First-principles data

formula, system, functional, remark, result, measured
P-3m1 SiTe2(01-11) on Pm-3m SrZrO3(100), -, r2SCAN+rVV10 with HSE06 band edges, this method failed a lab check: a barrier's change between two metals on one substrate, n-SBH 3.38 eV; p-SBH 1.47 eV, -
Ni (111) deposited on Si-terminated La₂SiO₅ (010) (X1 oxyorthosilicate structure), -, r2SCAN+rVV10 with HSE06 band edges, -, n-SBH 2.40 eV, -
hexagonal C (0001) contact to monoclinic HfO₂ (101̄), -, r2SCAN+rVV10 with HSE06 band edges, this method failed a lab check: a barrier's change between two metals on one substrate, n-SBH 2.71 eV; p-SBH 2.95 eV, "the interface of C with HfO2: conduction band offset = 2.7 eV (in size, 120 C ALD film on H-terminated diamond), valence band offset = 2.6 eV (C's edge is the higher, 120 C ALD film on H-terminated diamond)"
ML α-In₂Se₃ (tetrahedral In down) contacted by Cu (100), -, r2SCAN+rVV10 with HSE06 band edges, "this method failed a lab check: a barrier's change between two contacts, against spectra", n-SBH 0.252 eV; p-SBH 1.29 eV, -
ML GaTe contacted by graphite, -, r2SCAN+rVV10 with HSE06 band edges, "this method failed a lab check: a barrier's change between two contacts, against spectra", n-SBH 1.06 eV; p-SBH 1.06 eV, -
ML ZrS₃ contacted by ZrN (100), -, r2SCAN+rVV10 with HSE06 band edges, "the sheet didn't stay whole; this method failed a lab check: a barrier's change between two contacts, against spectra", n-SBH 0.328 eV; p-SBH 1.70 eV, -
cubic V₃Sn (100) contact to orthorhombic Ca₂Ge (001), -, r2SCAN+rVV10 with HSE06 band edges, this method failed a lab check: a barrier's change between two metals on one substrate, n-SBH 0.73 eV; p-SBH -0.04 eV, -
substitutional Al on the Si site at the Er₃Si₅(0001)/Si(111) interface, 1.3×10¹⁴ atoms/cm², HSE06, an idealized interface; the same calculation in r2SCAN failed its lab check, n-type Schottky barrier height 0.45 eV; hole Schottky barrier height 0.70 eV, -
"P4/mmm TiAl(101) on F-43m BAs(111)A, fit 3", -, r2SCAN+rVV10 with HSE06 band edges, this method failed a lab check: a barrier's change between two metals on one substrate, n-SBH 1.09 eV; p-SBH 0.663 eV, -
Pd (111) deposited on ZrO₂ (001) (baddeleyite structure), -, r2SCAN+rVV10 with HSE06 band edges, -, n-SBH 1.78 eV, -
P6/mmm TaB2(0001) on R-3m Ba3P2O8(0001), -, r2SCAN+rVV10 with HSE06 band edges, this method failed a lab check: a barrier's change between two metals on one substrate, n-SBH 6.19 eV; p-SBH 0.87 eV, -
"face-centered cubic Pd (111) contact to zinc-blende AgI (111)A, fit 3", -, r2SCAN+rVV10 with HSE06 band edges, this method failed a lab check: a barrier's change between two metals on one substrate, n-SBH 1.16 eV; p-SBH 1.11 eV, -
tetragonal NbAs (101) contact to zircon GdVO₄ (100), -, r2SCAN+rVV10 with HSE06 band edges, this method failed a lab check: a barrier's change between two metals on one substrate; 4f levels left out, n-SBH 0.448 eV; p-SBH 4.01 eV, -
ZrAl₃ on top of InGaAs₂ (001), -, r2SCAN with HSE06 band edges, this method failed its lab check, n-SBH -0.18 eV; p-SBH 0.70 eV, -
hexagonal Mg (101̄1) contact to ferroelectric orthorhombic HfO₂ (110), -, r2SCAN+rVV10 with HSE06 band edges, this method failed a lab check: a barrier's change between two metals on one substrate, n-SBH 1.62 eV; p-SBH 4.42 eV, -
YCu₅ on top of 6H-SiC (0001̄), -, r2SCAN with HSE06 band edges, this method failed its lab check, n-SBH 1.92 eV; p-SBH 0.99 eV, -
rhombohedral NiS (112̄0) contact to tetragonal SnO (001), -, r2SCAN+rVV10 with HSE06 band edges, this method failed a lab check: a barrier's change between two metals on one substrate, n-SBH 0.05 eV; p-SBH 0.20 eV, -
Pm-3m ScAl3(110) on P-4m2 AlInP2(100) [zincblende (110)], -, r2SCAN+rVV10 with HSE06 band edges, this method failed a lab check: a barrier's change between two metals on one substrate, n-SBH 1.12 eV; p-SBH 1.06 eV, -
ML GeS contacted by Ta₂Se, -, r2SCAN+rVV10 with HSE06 band edges, "this method failed a lab check: a barrier's change between two contacts, against spectra", n-SBH 0.804 eV; p-SBH 1.595 eV, -
Au on top of InGaAs₂ (110), -, r2SCAN with HSE06 band edges, this method failed a lab check: a barrier's change between two contacts on one III–V crystal; this method failed a lab check: a barrier's change between two nitrides or other such compounds on Si or Ge, n-SBH 0.174 eV; p-SBH 0.345 eV, -
tetragonal Ta₂Ni (101) contact to antiferroelectric PbZrO₃ (100), -, r2SCAN+rVV10 with HSE06 band edges, this method failed a lab check: a barrier's change between two metals on one substrate, n-SBH 1.33 eV; p-SBH 2.21 eV, -
TiNiGa on top of 3C-SiC (100), -, r2SCAN with HSE06 band edges, this method failed its lab check, n-SBH 0.12 eV; p-SBH 2.11 eV, -
hexagonal Nb₂AlC (0001) contact to columbite-type CaNb₂O₆ (010), -, r2SCAN+rVV10 with HSE06 band edges, this method failed a lab check: a barrier's change between two metals on one substrate, n-SBH 0.925 eV; p-SBH 4.36 eV, -
ErAu on top of 3C-SiC (100), -, r2SCAN with HSE06 band edges, this method failed its lab check; 4f levels left out, n-SBH 0.37 eV; p-SBH 1.85 eV, -
tetragonal YSi₂ (101) contact to orthorhombic Tl₂BeF₄ (001), -, r2SCAN+rVV10 with HSE06 band edges, this method failed a lab check: a barrier's change between two metals on one substrate, n-SBH 1.22 eV; p-SBH 3.84 eV, -
Pb(111) on Nb2O5(110) (B-type pentoxide structure), -, r2SCAN+rVV10 with HSE06 band edges, -, n-SBH 0.85 eV, -
ScB12 on F-terminated diamond(001), -, r2SCAN with HSE06 band edges, this method failed its lab check, n-SBH 0.71 eV; p-SBH 4.58 eV, -
monoclinic TaSb₂ (201̄) contact to hexagonal AlN (112̄0), -, r2SCAN+rVV10 with HSE06 band edges, this method failed a lab check: a barrier's change between two metals on one substrate, n-SBH 2.80 eV; p-SBH 2.84 eV, -
substitutional In on the Si site at the Y₃Si₅(0001)/Si(111) interface, 1.3×10¹⁴ atoms/cm², r2SCAN, a nearly equal site gives another shift; an idealized interface; this method failed its lab check, n-type Schottky barrier height 0.30 eV; hole Schottky barrier height 0.48 eV, -
I4/mmm MoSi2(110) on P63/mmc YSF(0001), -, r2SCAN+rVV10 with HSE06 band edges, this method failed a lab check: a barrier's change between two metals on one substrate, n-SBH 0.766 eV; p-SBH 2.77 eV, -
Immm V3B4(001) on P42/mnm SnO2(110), -, r2SCAN+rVV10 with HSE06 band edges, this method failed a lab check: a barrier's change between two metals on one substrate, n-SBH -0.358 eV; p-SBH 3.21 eV, -
Fd-3m YRh2(111) on P63/mmc MoSe2(0001), -, r2SCAN+rVV10 with HSE06 band edges, this method failed a lab check: a barrier's change between two metals on one substrate, n-SBH 0.40 eV; p-SBH 1.00 eV, -